Calculated properties

Compound, Space group, Functional, Result
Al2In4NSb5, Pm, PBEsol, unit cell volume 346.9 Å³; number of formula units Z 1
cubic PbTiO3, Pm-3m, PBE, volume of the conventional unit cell 62.51 Å³; number of formula units Z 1; volume per atom 12.50 Å³
VMoP2, Imm2, PBE, unit cell volume (8 atoms) 112.0 Å³
OsTlO3, R-3, r2SCAN+rVV10, unit cell volume (hexagonal axes) 487.8 Å³; number of atoms in the cell 30; volume per atom 16.26 Å³